r2SCAN+rVV10 run on Tl3SeF (P21/m, #11) finished: electrons per atom (filled shells, Tl 6s) = 1.7, band centre from the valence band top (filled shells, Tl 6s) = -4.94 eV, electrons per atom (filled shells, Tl 6p) = 0.9, band centre from the valence band top (filled shells, Tl 6p) = -3.53 eV, electrons per atom (filled shells, Se 4p) = 4.5, band centre from the valence band top (filled shells, Se 4p) = -2.10 eV
DFT (r2SCAN) run on AuAgCa2 (Pmc21, #26) finished: colour CIELAB (L*) = 82, colour CIELAB (a*) = 1, colour CIELAB (b*) = 2, colour CIELAB (C*) = 2
DFT (r2SCAN) run on Ca2Al3O5(OH)3 (Cmce) finished: electron mass (along b) = 0.44 m_e, electron mass (along c) = 0.44 m_e, electron mass (along a) = 0.46 m_e
DD-r2SCANH run on Ti2ScNaO6 (R3, #146), in the unit cell of NaScPb2O6 finished: calculated band gap = 5.60 eV
DFT (r2SCAN) run on WC-type niobium(III) nitride, calculated at 300 K finished: frequency below which heat is carried (50%) = 161 cm-1, frequency below which heat is carried (90%) = 257 cm-1
r2SCAN + SOC run on C2H3AgN3O4Re (P-1, #2) finished: valence spin splitting = 0.00 meV, valence spin splitting coefficient α = 0.00 eV Å, conduction spin splitting = 0.00 meV, conduction spin splitting coefficient α = 0.00 eV Å
DFT (r2SCAN) run on tricalcium dinitride (Ca3N2) (R-3c, #167) finished: nearest neighbours (Ca–N) = 2.40 Å
DFT (r2SCAN) run on PdCo2Y5 (I4/mcm, #140) finished: density = 5.90 g/cm³
HSE06+D3 run on CdHgPo2 (Pnma, #62) finished: calculated least direct gap = 0.16 eV, density = 8.89 g/cm³, energy above competing phases = 19 meV/atom
DFT (r2SCAN) run on ReMo2WK2O12 (P4/mmm, #123) finished: net moment = 0.00 μB/atom
DFT (r2SCAN) run on gallium mononitride (GaN), vacancy–O complex (V_{N}–O_{N}) finished: metastable transition level above valence band (+4/+3) = -0.50 eV
DFT (r2SCAN) run on Ir2LaP2 (P4/nmm, #129) finished: permittivity at 633 nm (ε1) = 8.8, permittivity at 633 nm (ε2) = 16
DFT (r2SCAN) run on lithium metaarsenate (LiAsO3) (C2/c, #15), (1 0 0) surface plane, terminated by a half-occupied layer of Li over O finished: surface energy = 0.60 J/m2
r2SCAN+rVV10 run on Cr (100) [Im-3m]/HfSi2 (010) [Cmcm] stack finished: work of separation = 3.57 J/m², shortest distance across = 2.39 Å, contact potential = -1.60 eV
r2SCAN shifted to the HSE06 gap run on PuAgBaO5 (C2/c, #15) finished: calculated onset above band gap = 0.05 eV, onset of direct absorption at 10 per μm = 2.39 eV, direct absorption at 589 nm = 0.00 per μm, efficiency of an ideal solar cell 0.5 μm thick by direct absorption = 16.5 %
DFT (r2SCAN) run on SnHfO4 (I-4m2, #119) finished: largest longitudinal e = 0.06 C/m², largest longitudinal d = 0.3 pC/N, largest shear d = 2.1 pC/N, size of hydrostatic d = 0.0 pC/N, largest longitudinal g = 3.4 mV m/N, largest thickness coupling k2 = 0.0 %
r2SCAN+rVV10 run on β-Bi2Rh finished: bulk modulus = 47 GPa
r2SCAN + SOC run on SnAlAgS4 (Imma, #74), conduction electrons (remark: The undoped crystal's own electrons and holes change the coefficient by 10 μV/K or more up to 10¹⁸ per cm³ at 900 K, and the second set's often at heavier doping and lower temperature too. Those values hang on the gap, and on giving electrons and holes the same relaxation time. r2SCAN usually makes a gap too narrow. HSE06 gives these bands a gap of 1.41 eV) finished: Seebeck coefficient at 900 K (doping 1e+18 per cm³) = -384 μV/K, Seebeck coefficient at 900 K (doping 1e+19 per cm³) = -284 μV/K, Seebeck coefficient at 900 K (doping 1e+20 per cm³) = -141 μV/K
DFT (r2SCAN) run on Mo4Nd2O15 (P-1, #2) finished: electron mass (at 9° from c) = 14 m_e, electron mass (at 13° from the normal to the bc plane) = 32 m_e
r2SCAN+rVV10 run on Ba2Sb2As (Immm, #71) finished: resistivity times mean free path along worst axis = 745 ×10⁻¹⁶ Ω m²
DFT (r2SCAN) run on MgAgNaF4 (Imma, #74) finished: electrons per atom (filled shells, Ag 4d) = 9.9, band centre from the valence band top (filled shells, Ag 4d) = -0.70 eV, electrons per atom (filled shells, F 2p) = 5.8, band centre from the valence band top (filled shells, F 2p) = -3.47 eV
hybrid DFT (HSE06) run on KMn4As3 (P4/mmm) finished: calculated band gap = 1.21 eV
DFT (r2SCAN) run on FrGaS2O8 (P-3, #147) finished: energy of formation = -1.77 eV/atom
HISS run on GaAgScLa(1 1 0) surface (F-43m, #216), thickness t = 7.6 Å finished: work function = 3.43 eV
DFT (r2SCAN) run on AuPdSc (I4mm, #107) finished: mean Bader basin volume (Sc) = 10.3 Å³, mean Bader basin volume (Pd) = 19.9 Å³, mean Bader basin volume (Au) = 22.5 Å³
DFT (r2SCAN) run on CuPt-ordered AlGaAs2, +1.5% (0001) biaxial strain finished: lattice constant a = 4.072 Å, lattice constant c = 19.51 Å, density = 4.383 g/cm³, mean distance to the nearest neighbour = 2.460 Å, shortest distance from As to its first shell of neighbours = 2.459 Å, longest distance from As to its first shell of neighbours = 2.485 Å
r2SCAN+rVV10 run on PuRb2Se3 (C2/m, #12) finished: site moments (Pu) = 4.25 μB
r2SCAN+rVV10 run on C17H16OS (P-1, #2) finished: mean electron mass = 6.20 m_e
DFT (r2SCAN) run on UAg2CeO2Se2 (P4mm, #99) finished: energy of formation = -2.00 eV/atom
DFT (r2SCAN) run on AuSc4C2P (P-6m2, #187) finished: states at the Fermi level = 0.20 per eV per atom
DFT (r2SCAN) run on Al3Mn (Pmmn, #59) finished: states at the Fermi level = 0.21 per eV per atom
r2SCAN+rVV10 run on Y2Co2Se5 (C2/m) finished: largest atomic moment = 2.29 μB, magnetisation = 0.00 T, lead of parallel spins over the best other order = -117 meV per magnetic atom